Simulation summary

We ran r2SCAN on hexagonal YPt$_{2}$In [#194] and found that its electronic density of states N(E$_{F}$) with SO coupling is 0.56 per eV per atom.
When Ag5Au6Zn [C2/m] is calculated with r2SCAN, the electronic density of states N(E$_{F}$) with SO coupling is 0.30 per eV per atom.
When tetragonal La$_{2}$RuPt$_{3}$As$_{4}$ [#115] is calculated with r2SCAN, the electronic density of states N(E$_{F}$) with SO coupling is 0.29 per eV per atom.
When Sr2RhPd4Sn3 [P-4m2] is calculated with r2SCAN, the electronic density of states N(E$_{F}$) with SO coupling is 0.75 per eV per atom.
We ran r2SCAN on BaPd4CuSb2 [R-3m] and found that its electronic density of states N(E$_{F}$) with SO coupling is 0.59 per eV per atom.
When tetragonal URh6Pb intermetallic [P4/mmm] is calculated with r2SCAN, the electronic density of states N(E$_{F}$) with SO coupling is 0.83 per eV per atom.
We ran r²SCAN+rVV10 on monoclinic La$_{6}$SiSb$_{2}$Te$_{3}$ [#12] and found that its electronic density of states N(E$_{F}$) with SO coupling is 0.39 per eV per atom.
When orthorhombic PtZn$_{2}$Al$_{6}$ [#71] is calculated with r2SCAN, the electronic density of states N(E$_{F}$) with SO coupling is 0.25 per eV per atom and the cohesion energy calculated with SO coupling is 3.64 eV/atom.
We ran r2SCAN on Sr6PdAu5 [Cmmm] and found that its electronic density of states N(E$_{F}$) with SO coupling is 0.61 per eV per atom.
When tetragonal Ba$_{2}$Pt$_{4}$ZnSn$_{3}$ [#115] is calculated with r2SCAN, the electronic density of states N(E$_{F}$) with SO coupling is 0.51 per eV per atom.
When orthorhombic WNi$_{2}$Si$_{3}$ [#26] is calculated with r2SCAN, the electronic density of states N(E$_{F}$) with SO coupling is 0.21 per eV per atom and the cohesion energy calculated with SO coupling is 5.48 eV/atom.
We ran r2SCAN on orthorhombic Hf$_{2}$AsPS$_{2}$ [#44] and found that its electronic density of states N(E$_{F}$) with SO coupling is 0.14 per eV per atom.